Formula & Symmetry & System & Theory & Result & measured \\
\hline
xenotime ErPO$_{4}$ & - & - & DFT-PBEsol & cell parameter a 6.880 Å; c-axis lattice parameter 5.978 Å; calculated density 6.156 g/cm^3; avg. NN distance r$_{NN}$ 1.673 Å & a = 6.863, c = 6.007 Å (zircon) \\
Co$_{2}$B & No. 140 & Sn-for-Co substitution ($\mathrm{Sn_{Co}}$), sublattice concentration 1/16 & DFT (r2SCAN) & cell parameter a 5.020 Å; c-axis lattice parameter 4.267 Å; average distance from the dopant site to its 15 nearest neighbors 2.560 Å; relative variation of the volume per atom 4.191 % & - \\
HfTi$_{3}$Si$_{2}$Ge$_{2}$ & No. 6 & uniaxially strained by +1% along [001] & DFT (r2SCAN) & cell parameter a 5.097 Å; length of lattice vector b 3.702 Å; c-axis lattice parameter 6.784 Å; calculated density 6.792 g/cm^3; avg. NN distance r$_{NN}$ 2.545 Å; minimum first-shell coordination distance d$_{min}$ of Si 2.402 Å & - \\
AgHg$_{2}$InSe$_{4}$ & No. 121 & - & DFT (r2SCAN) & cell parameter a 6.168 Å; c-axis lattice parameter 12.12 Å; calculated density 6.771 g/cm^3; avg. NN distance r$_{NN}$ 2.634 Å; mean interatomic distance between selenium and its 4 nearest neighbouring atoms 2.655 Å & - \\